Computed values

According to PBEsol, BaZrN$_{2}$ (space group No. 122) has a volume of the unit cell (16 atoms) of 301.9 Å³.
According to optB88-vdW, Zr2SSeTe2 (space group P3m1) has a volume of the unit cell of 167.1 Å³ and a number of formula units Z of 1.
At the r2SCAN level, Ce$_{2}$PtSi$_{3}$ (space group No. 191) shows a volume of the unit cell of 252.5 Å³ and a number of formula units Z of 2.
According to r2SCAN, In$_{2}$Al$_{4}$P$_{5}$Sb (space group No. 156) has a volume of the unit cell of 282.5 Å³ and a number of formula units Z of 1.
According to PET-OMat-S (machine-learned potential), Ir$_{2}$Ni$_{2}$GeSi$_{3}$ (space group No. 6) has a volume of the unit cell (8 atoms) of 109.3 Å³ and a volume per atom of 13.66 Å³.
At the PBEsol level, Ba$_{3}$Zr$_{2}$Te$_{7}$ (space group No. 139) shows a volume of the unit cell (Z = 2) of 865.0 Å³.
According to r2SCAN, LiBaLaWO$_{6}$ (space group No. 82) has a volume of the unit cell (20 atoms) of 258.8 Å³.
At the r²SCAN+rVV10 level, MnCl$_{2}$ (space group No. 12) shows a volume of the unit cell (Z = 2) of 135.0 Å³ and a volume per atom of 22.50 Å³.